Calculated properties

crystal & symmetry & method & result \\
\hline
tetragonal AgCuI$_{2}$ & P$\bar{4}$m2 & HSE06 hybrid DFT & computed least direct gap 2.41 eV; density 5.51 g/cm³; energy above competing phases 9 meV/atom \\
cubic Cs$_{3}$TlCl$_{4}$ & Pm$\bar{3}$m & HSE06 hybrid DFT & computed least direct gap 4.84 eV \\
CaMg3I8 & P-3m1 & HSE06 hybrid DFT & computed least direct gap 4.63 eV \\
Ba(N3)2 & C2/m & HSE06 hybrid DFT & computed least direct gap 3.84 eV \\
NaZnP & P4/nmm & HSE06 hybrid DFT & computed least direct gap 1.77 eV \\
tetragonal beryllium imide & P4/nmm & HSE06 hybrid DFT & computed least direct gap 4.64 eV \\
rhombohedral Ba$_{2}$CuO$_{2}$Br & R$\bar{3}$m & HSE06 hybrid DFT & computed least direct gap 3.82 eV \\
LiCaN & F-43m & HSE06 hybrid DFT & computed least direct gap 3.52 eV \\